full-Heusler Co₂FeAl (100)/hexagonal BeO (101̄0) stack; r2SCAN+rVV10 (remark: this method failed a lab check: work of separation); work of separation: 1.30 J/m²
iron monoboride in P6̄m2, +2.25% biaxial strain parallel to (112̄0); DFT (LDA); lowest optical phonon at the zone centre (negative if imaginary): 557.9 cm⁻¹
Ta₈Nb₂Pd in C2/m, under uniaxial strain of +0.8% in the [010] direction; DFT-PBEsol; density of states within about 0.4 eV of the Fermi level: 0.953 states/eV per atom; energy relative to the unstrained cell: 0.587 meV/atom; uniaxial stress, positive in tension: 1.379 GPa
MgTi in P4/nmm; r2SCAN+rVV10; density of states within about 0.2 eV of the Fermi level: 0.530 states/eV per atom; mean Fermi velocity: 3.048 10⁵ m/s
Rb₃K₂CuAs₂ in R3̄m; r2SCAN+rVV10; distance to the next valence band: 0.00 eV
Sc₈CN₃S₄ in R3̄m; DFT-r2SCAN; shear modulus: 104 GPa; Young's modulus: 251 GPa; Poisson ratio: 0.21; density: 3.87 g/cm³; hydrostatic bulk modulus: 143 GPa; universal anisotropy index: 0.06
Ba₂Mn₂O₅ in Imma; DFT-HSE06; calculated band gap: 0.0 eV
BiGeTe₃ in P3̄1m, mobile electrons; HSE06 + spin-orbit coupling; highest power factor over relaxation time (with a coefficient of at least 100 microvolt per K, 300 K): 1.1 ×10¹⁰ W/(m K² s); highest power factor over relaxation time (with a coefficient of at least 100 microvolt per K, 600 K): 8.3 ×10¹⁰ W/(m K² s); highest power factor over relaxation time (with a coefficient of at least 100 microvolt per K, 900 K): 26 ×10¹⁰ W/(m K² s)